First-principles data

Q: What does r²SCAN+D3(BJ) give for RuLaCa2O6 in Pc, No. 7 (remark: not the ground state)?
A: The largest local magnetic moment (spin contribution) is 1.796 μB.

Q: What does PBEsol give for WMnPb2O6 in C2/m, No. 12 (up-up-down spin configuration)?
A: The largest local magnetic moment (spin contribution) is 4.337 μB and the energy relative to the ferromagnetically initialized state is -24.34 meV per Mn atom.

Q: What does PBEsol give for infinite-layer NiYO2 (remark: doubtful)?
A: The largest local magnetic moment (spin contribution) is 0.138 μB.

Q: What does optPBE-vdW give for Pu2O2S in P-3m1, No. 164 (uniaxial strain ∥ [0001]: +2.4%, transverse dimensions constant)?
A: The largest local magnetic moment (spin contribution) is 4.975 μB, the strain energy E_s is 4.709 meV per atom and the uniaxial stress σ (positive in tension) is 3.804 GPa.